Computed values

When CrCoSi (space group Pnma) is calculated with Boltzmann equation in r2SCAN (remark: without scattering by spins), the ratio of the best direction's lattice thermal conductivity to the worst's at 300 K by the Boltzmann equation in r2SCAN is 1.30, the lattice thermal conductivity in its worst direction at 300 K by the Boltzmann equation in r2SCAN is 24.12 W/(m K) and the mean lattice thermal conductivity in r2SCAN at 300 K is 28.7 W/(m K).
When In2TeS4 (space group I4/m) is calculated with Boltzmann equation in r2SCAN+rVV10, the ratio of the best direction's lattice thermal conductivity to the worst's at 300 K by the Boltzmann equation in r2SCAN is 1.14, the lattice thermal conductivity in its worst direction at 300 K by the Boltzmann equation in r2SCAN is 3.97 W/(m K), the mean width of the phonons, as a share of their frequency, in r2SCAN with dispersion forces at 300 K is 2.9 % and the mean lattice thermal conductivity at 300 K by the Boltzmann equation in r2SCAN is 4.16 W/(m K).